Calculated properties

According to r2SCAN, MgBiO₃ in R-3 has a high-frequency dielectric constant ε∞ of 6.02, an ionic permittivity of 15.8, an optical index n of 2.45, an optical birefringence of 0.018, a R (below Eg) of 0.177 and an electronic polarizability αe of 10.1 Å³ per formula unit.
At the HSE06, on the structure from r2SCAN+U level, spinel manganese ferrite shows a high-frequency dielectric constant ε∞ of 5.33.
According to HSE06, SnSr₂O₂S₂ in C2/m has a high-frequency dielectric constant ε∞ of 4.57, an optical index n of 2.14, an optical birefringence of 0.245, a R (below Eg) of 0.131 and an electronic polarizability αe of 18.1 Å³ per formula unit.
According to HSE06, Ba₄Sb₂O in I4mm has a high-frequency dielectric constant ε∞ of 7.63, an optical index n of 2.76, an optical birefringence of 0.069, a R (below Eg) of 0.219 and an electronic polarizability αe of 41.4 Å³ per formula unit.
At the r2SCAN+U and HSE06 level, FeEu₂H₆ in Fm-3m shows a high-frequency dielectric constant ε∞ of 4.85, an ionic permittivity of 6.54, an optical index n of 2.20, an optical birefringence of 0.000, a R (below Eg) of 0.141 and an electronic polarizability αe of 12.9 Å³ per formula unit.
According to r2SCAN, CdCu₂SiS₄ in I-42m has a high-frequency dielectric constant ε∞ of 6.81, an ionic permittivity of 2.70, an optical index n of 2.61, an optical birefringence of 0.003, a R (below Eg) of 0.199 and an electronic polarizability αe of 24.0 Å³ per formula unit.
According to r2SCAN, calcium zirconium borate in R-3 has a high-frequency dielectric constant ε∞ of 3.29, an ionic permittivity of 8.17, an optical index n of 1.81, an optical birefringence of 0.135, a R (below Eg) of 0.084 and an electronic polarizability αe of 11.7 Å³ per formula unit.
According to HSEsol, Ag2SiTe2Se in Cmc21 has a high-frequency dielectric constant ε∞ of 8.63, a minimum optical phonon frequency at q = 0 of 24 cm^-1 and a highest zone-centre vibrational frequency including the LO shift of 406 cm^-1.
According to HSE06, CaCu2F6 in C2/m has a high-frequency dielectric constant ε∞ of 2.21, an optical index n of 1.49, an optical birefringence of 0.097, a R (below Eg) of 0.038 and an electronic polarizability αe of 8.31 Å³ per formula unit.
According to r2SCAN, ZnCa₂BaS₄ in Cmcm (remark: has imaginary modes) has a high-frequency dielectric constant ε∞ of 4.80, an optical index n of 2.19, an optical birefringence of 0.044, a R (below Eg) of 0.139, an electronic polarizability αe of 25.9 Å³ per formula unit and a maximum polar-mode LO frequency ωLO of 371 cm^-1.
According to HSE06, NiKCs₂F₆ in I4/mmm has a high-frequency dielectric constant ε∞ of 2.36, an optical index n of 1.54, an optical birefringence of 0.020, a R (below Eg) of 0.045 and an electronic polarizability αe of 13.2 Å³ per formula unit.
At the r2SCAN and r2SCAN+rVV10 level, AgLaBaSeS₂ in Cmcm shows a high-frequency dielectric constant ε∞ of 5.84, an ionic permittivity of 9.10, an optical index n of 2.42, an optical birefringence of 0.169, a R (below Eg) of 0.172 and an electronic polarizability αe of 24.1 Å³ per formula unit.